First-principles data

| Crystal | Symmetry | Functional | Result |
|---|---|---|---|
| Bi3La4O4Sr2Te | P4/mmm, no. 123 | r2SCAN | smallest eigenvalue of the plasma frequency tensor 0.01 eV; ratio of the second-largest to the largest principal plasma energy 1; solar absorptance αs (flat surface) 53 %; T_vis (daylight, 10 nm thick film) 80 %; plasmonic figure of merit −ε′/ε″ at 633 nm 0.00; reflectivity at 633 nm 24 % |
| Ca3I2LaS3Se2Y2 | R3m, no. 160 | r²SCAN+rVV10 | smallest eigenvalue of the plasma frequency tensor 0.08 eV; ratio of the second-largest to the largest principal plasma energy 1; solar absorptance αs (flat surface) 56 %; T_vis (daylight, 200 nm thick film) 13 %; plasmonic figure of merit −ε′/ε″ at 555 nm 0.00; reflectivity at 555 nm 6 % |